Calculated properties

According to r2SCAN, V_{Se} (q = 0) in ZnY2Se4 (space group #166) (in the selenium-rich limit) has an E_form of 3.7 eV. At the r2SCAN level, Ga3PdTa2 (space group #194) shows an optical reflectivity R at 450 nm of 51 %, an optical reflectivity R at 550 nm of 49 %, an optical reflectivity R at 633 nm of 49 % and an optical reflectivity R at 650 nm of 49 %. According to HSE06 + spin-orbit coupling, SnSr3Se4 (space group #25) has an undoped a-axis Seebeck coefficient at 600 K of -107 μV/K, an undoped a-axis Seebeck coefficient at 900 K of -76 μV/K, a Seebeck coefficient along b at zero doping and T = 600 K of -49 μV/K, a Seebeck coefficient along b at zero doping and T = 900 K of 41 μV/K, an intrinsic c-axis thermopower at 600 K of -61 μV/K and an intrinsic c-axis thermopower at 900 K of -40 μV/K. According to r2SCAN, TaAmBa2O6 (space group #148) has a volume of 16 Å^3/atom.